cubic ScAgAuZn intermetallic (space group F-43m), Mössbauer signal from 197Au nuclei
functional: r²SCAN
gold quadrupole splitting Δ: 0.00 mm/s

cubic SrCaAuSb (strontium calcium gold antimonide) (space group F-43m), Mössbauer signal from 197Au nuclei
functional: r2SCAN+rVV10
gold quadrupole splitting Δ: 0.00 mm/s

cubic MgTiAuZn intermetallic (space group F-43m), Mössbauer signal from 197Au nuclei
functional: r²SCAN
gold quadrupole splitting Δ: 0.00 mm/s